Computed values

| Formula | Symmetry | System | Functional | Result |
|---|---|---|---|---|
| Sr3GeN3 | R-3, no. 148 | CB electrons | HSE06 + spin-orbit coupling | maximum power factor divided by relaxation time at 300 K 4.1 ×10¹⁰ W/(m K² s); maximum power factor divided by relaxation time at 600 K 11 ×10¹⁰ W/(m K² s); maximum power factor divided by relaxation time at 900 K 17 ×10¹⁰ W/(m K² s) |
| Hf2ZrN | P6_3/mmc, no. 194 | - | PBEsol with the coupling to phonons | Sommerfeld coefficient 32.02 mJ/(mol K²) |